Calculations on Pnma SrHfO3(101) on P63/mmc Ru(10-10) with r2SCAN+rVV10 (remark: this method missed its lab check) yield a static permittivity of the film's bulk crystal along the normal of 27.9 and an electronic permittivity of the film's bulk crystal along the normal of 4.11. Calculations on Sc4SbAsTe2 [P2/m, #10] with DFT-r2SCAN yield a field gradient Vzz (Sb) of 0.31 ×10²¹ V/m², a field gradient's asymmetry (Sb) of 0.71, a quadrupole coupling size (Sb) of 4.06 MHz, a highest NQR line (Sb) of 1.13 MHz, a field gradient Vzz (As) of -0.54 ×10²¹ V/m² and a field gradient's asymmetry (As) of 0.42. With LAK, we obtain for SrSnSe2 [Cm, #8] a volume of 32 Å³ per atom. With MACE-MPA-0 (machine-learned potential), we obtain for HgAsP [R3m] (remark: doubtful: it relaxed to a cell whose proportions differ from the given one's by over 8%) a shear modulus (Hill average) of 10.52 GPa, a Young's modulus (Hill average) of 27.55 GPa and a Poisson's ratio (Hill average) of 0.309. With PET-MAD-S 1.6 (machine-learned potential), we obtain for TaNbIr10 [C2/m, #12] a shear modulus (Hill average) of 185.9 GPa, a Young's modulus (Hill average) of 452.7 GPa, a Poisson's ratio (Hill average) of 0.217, a longitudinal speed of sound in a polycrystal of 4.993 km/s, a transverse speed of sound in a polycrystal of 3.001 km/s and an elastic Debye temperature of 403.2 K. With DFT-r2SCAN, we obtain for Ca2Pd2Ag [Immm] a bulk modulus of 70 GPa. With DFT-PBEsol, we obtain for a film with its surfaces parallel to the (001) planes of MgZrSb (thickness ≈ 7 Å, indices referred to the ordered cell, Zn substituted for the outermost Mg) a work function of 4.4 eV. With DFT-r2SCAN, we obtain for the (110) surface of Pb4SSe2Te [P4/mmm] (12.3 Å film) a surface energy of 0.1 J/m². Calculations on the (001) facet of Y2AgSe [Cmcm, #63] (film 4.1 angstroms in thickness) with DFT (LDA) yield a work function of 3.1 eV. With r2SCAN+rVV10, we obtain for the 121Sb Mössbauer spectrum of AuBiSb [P213] an isomer shift against InSb (Sb) of -1.78 mm/s, a quadrupole coupling (Sb) of 1.69 mm/s, a field gradient Vzz (Sb) of -3.86 ×10²¹ V/m² and a field gradient's asymmetry (Sb) of 0.00. Calculations on the (100) facet of Bi2CuSnS5 [Cmc21, #36] (Bi2CuSnS5-terminated, with Bi2CuSnS5 beneath) with DFT-r2SCAN yield an outer atoms move out from slab middle (Sn) of 0.11 Å, an outer atoms move out from slab middle (Bi) of -0.11 Å and an outer atoms move out from slab middle (Cu) of -0.58 Å. Calculations on the (110) surface of TaNiGa [F-43m] (ending in half a plane of TaNiGa over TaNiGa, from the bulk band edges) with DFT-HSE06 yield a surface ionization energy of 4.6 eV. With DFT-r2SCAN, we obtain for SrSbO2Br [Cmcm] a r2SCAN gap without the coupling of 3.38 eV. Calculations on LiNi2Se2 [P-3m1, #164] with DFT-r2SCAN yield a density of 5.77 g/cm³, an energy above competing phases of 110 meV/atom, a cohesive energy of 3.72 eV/atom and a states at Fermi level of 0.66 per eV per atom. With HSE06 + SOC, we obtain for an Al0.6875Ga0.3125P0.625Sb0.375/AlAs heterostructure on GaAs(001) an electron barrier from the first layer into the second of -0.0624 eV, a hole barrier from the first layer into the second of 0.625 eV, a calculated first layer's gap of 1.41 eV and a calculated second layer's gap of 1.97 eV. With PET-OMat-S (machine-learned potential), we obtain for RuCo4NiIn2 [R-3m, #166] a volume of 14 Å³ per atom.